Simulation summary

hexagonal NbB2(10-11)/rhombohedral InF3(10-14) by r2SCAN+rVV10 -> shortest distance across 2.14 Å, interface dipole -1.39 eV
P-3m1 MgAl2C2(0001) on Fd-3m Ge(100), fit 2 by r2SCAN+rVV10 -> shortest distance across 1.92 Å, interface dipole -1.06 eV
α-W(110)/cubic BaZrO3(100), coincidence cell 2 by r2SCAN+rVV10 -> shortest distance across 2.02 Å, interface dipole 1.90 eV
fcc Pb(110)/tetragonal Bi2O2Te(103) by r2SCAN+rVV10 -> shortest distance across 2.51 Å